Computed values

Ni4ZrHf2As4 [No. 6] / r2SCAN / rigidity modulus: 69.6 GPa / Young modulus: 181 GPa / ν: 0.30 / theoretical density: 9.33 g/cc / bulk modulus under hydrostatic loading: 147 GPa / elastic anisotropy (universal index): 0.09
RhRu [No. 164] / r2SCAN / CIE L*: 88 / redness (a*): -1 / CIE 1976 b* coordinate: -1 / CIELAB chroma C*: 1
Nb3Bi [Pm-3n] / r2SCAN / square root of the per-axis mean-square displacement (MSD) of Nb at 0 K: 0.034 Å / square root of the per-axis mean-square displacement (MSD) of Bi at 0 K: 0.029 Å
C49 ZrSi2, under an applied pressure of 6 GPa / PBEsol (remark: without LO-TO splitting) / top zone-centre optical mode: 468 cm-1
amorphous Al–K–Si–Sr–O (20.3 at.% Al, 11 at.% K, 7.1 at.% Si, 5.7 at.% Sr and 55.8 at.% O) / r2SCAN+rVV10 (remark: a learned potential made the glass) / mean Born effective charge of aluminum: 2.46 e / mean Born effective charge of potassium: 1.17 e / mean Born effective charge of oxygen: -1.74 e / mean Born effective charge of silicon: 2.95 e / mean Born effective charge of strontium: 2.35 e
Nb/H-terminated diamond(001) contact / r2SCAN with HSE06 band edges (remark: this method failed its lab check) / n-type SBH: 4.29 eV / p-type SBH: 1.01 eV
Ba2NdWO6 [C2/m] / HSE06 (remark: 4f levels left out) / calculated band gap Eg: 0.9 eV
In2Ra3O5Cl2 [No. 139], absolute temperature 300 K / r2SCAN / median vg of heat-carrying phonons along the direction of lowest κ: 1.4 km s⁻¹ / median τ of heat-carrying phonons along the direction of lowest κ: 42 ps
Mo5InB5 [Cmmm] / r2SCAN / V/N: 12 A^3/atom
alpha-Al2O3, complex of substitutional Ca on the Al site and an interstitial Cu atom / HSE06 (remark: the host may rearrange around Ca_Al–Cu_i(-2)) / transition level (-2/0) above Ev: 7.40 eV / transition level (-2/0) below Ec: 0.71 eV
LiInSiO4 [Pnma] / r2SCAN / theoretical density: 4.60 g/cc / E_hull (compound itself excluded from the hull): -10 meV/atom / cohesive energy: 5.36 eV per atom
CdK3Cl5 [No. 140] / r2SCAN+rVV10 shifted to the HSE06 gap / lowest photon energy with direct absorption coefficient α_dir ≥ 1 μm⁻¹: 4.93 eV / calculated excess of the optical onset over the energy gap: 0.21 eV / lowest photon energy with direct absorption coefficient α_dir ≥ 10 μm⁻¹: 6.42 eV / direct absorption coefficient at 589 nm: 0.00 per μm / maximum theoretical PV efficiency for a 0.5-micrometer-thick absorber (direct absorption only): 0.0 %
Ba3Al2(PO4)4 [P-1] / r2SCAN / V/N: 14 A^3/atom
NiCo2Si3P6 [No. 5], ε_biax = +2.4% in the (010) plane / r2SCAN / lattice parameter a: 12.08 Å / lattice constant b: 4.822 Å / lattice parameter c: 7.482 Å / theoretical density: 3.671 g/cc / avg. NN distance rNN: 2.198 Å / shortest Ni–X distance (X in the first shell): 2.205 Å
film of hexagonal BN(0001) on Ca2PI(0001) / r2SCAN+rVV10 with HSE06 band edges / VBM of BN relative to Ca2PI: -1.18 eV / CBM of BN relative to Ca2PI: 2.01 eV
CuC5N2H5I (110) surface [No. 2], I termination above H / r2SCAN+rVV10 / filled surface-state position with respect to the VB maximum: 0.12 eV / isotropic surface stress f (tensile positive): 0.0 N/m
Sn2FeO2Cl2 [No. 12] / r2SCAN+U+rVV10 / 2p orbital population per O atom (occupied states): 5.0 / O 2p-band center vs. VBM (occupied states): -4.09 eV / 3p orbital population per Cl atom (occupied states): 5.5 / Cl 3p-band center vs. VBM (occupied states): -3.19 eV
Bi2Co2NbSc [No. 31] / HSE06 + SOC / undoped electrical conductivity over relaxation time along the a axis at 600 K: 0.00066 ×10¹⁸ per Ω m s / undoped electrical conductivity over relaxation time along the a axis at 900 K: 0.030 ×10¹⁸ per Ω m s / σb/τ (undoped, 600 K): 0.00018 ×10¹⁸ per Ω m s / σb/τ (undoped, 900 K): 0.0096 ×10¹⁸ per Ω m s / intrinsic σ/τ along c at 600 K: 0.00047 ×10¹⁸ per Ω m s / intrinsic σ/τ along c at 900 K: 0.024 ×10¹⁸ per Ω m s
Mn2Be2Zn2Ba2As2Te5 (110) surface [No. 119] / r2SCAN+rVV10 / γ_surf: 0.8 J/m^2
amorphous SiB1.067C4.6 (2.917 g/cm3) / r2SCAN+rVV10 (remark: a learned potential made the glass) / harmonic vibrational heat capacity per unit mass at 500 K: 1.20 J/g·K / harmonic vibrational heat capacity per unit mass at 600 K: 1.33 J/g·K
MnNi3La2Si4 [No. 115], same cell size and shape as La2Ni3MnGe4 / AM05 (remark: doubtful) / spin polarisation in the vicinity of the Fermi level: 15.55 %
zircon-type YAsO4 [No. 141], O vacancy defect, in the growth limit that most favours this defect / r2SCAN with HSE06 band edges (remark: further charges may be stable) / midgap formation energy: 0.56 eV
amorphous AsSbTeSe (atomic ratio As:Sb:Te:Se = 8:18:47:27) / r2SCAN+rVV10 (remark: a learned potential made the glass) / density (d): 5.454 g/cc / Young modulus: 19.391 GPa / average CN: 2.447 / mean bond length: 2.725 Å / energy of formation ΔEf: -0.004 eV per atom
Al4GaN5 [No. 87], under an applied pressure of 4 GPa / HSE06 / calculated band gap Eg: 5.0 eV
Mg2SSe [No. 122] / HSE06 / calculated Eg^dir: 3.987 eV
YNaSiO4 [No. 62] / r2SCAN / vibrational frequency with the highest IR intensity: 800 cm-1 / integrated intensity of the strongest infrared absorption band: 807 km/mol / total intensity of the IR-active modes: 4640 km/mol / ωLO,max: 1060 cm-1
Th(SO4)(TeO3) [P21/c] / r2SCAN+rVV10 / pressure coefficient of the band gap dE_g/dP: 11.0 meV/GPa / calculated V(dE_g/dV): -0.59 eV / calculated dE_g^dir/d ln V: -0.52 eV / bulk modulus under hydrostatic loading: 53.5 GPa
MgSrBaTe3 [No. 62] / r2SCAN+rVV10 / V/N: 35 A^3/atom
Ru3TaTi2 [No. 65] / PET-MAD-S 1.6 (machine-learned potential) / K0: 164 GPa
PdBr2 [No. 15], electrons / r2SCAN + SOC (remark: The undoped crystal's own electrons and holes change the coefficient by 10 μV/K or more up to 10¹⁹ per cm³ at 900 K, and the second set's often at heavier doping and lower temperature too. Those values hang on the gap, and on giving electrons and holes the same relaxation time. r2SCAN usually makes a gap too narrow. HSE06 gives these bands a gap of 1.84 eV) / Seebeck coefficient (1e+18 cm⁻³ doping, 900 K): -389 μV/K / Seebeck coefficient (1e+19 cm⁻³ doping, 900 K): -472 μV/K / Seebeck coefficient (1e+20 cm⁻³ doping, 900 K): -320 μV/K / Seebeck coefficient (1e+21 cm⁻³ doping, 900 K): -148 μV/K
Al2Ru3Mn [No. 123] / N12 (remark: not the ground state; doubtful) / E_MCA (positive: easy axis, negative: easy plane): -0.001 meV/atom / magnetocrystalline anisotropy energy density (positive for an easy axis): -0.013 MJ/m³
CoCu2Ac3O9 [No. 164] / r2SCAN+U / Cu 3d partial density of states at the Fermi level per eV per Cu atom: 0.17 / Co 3d partial density of states at the Fermi level per eV per Co atom: 0.060 / Ac 6d partial density of states at the Fermi level per eV per Ac atom: 0.001 / Ac 5f partial density of states at the Fermi level per eV per Ac atom: 0.002 / O 2p partial density of states at the Fermi level per eV per O atom: 0.038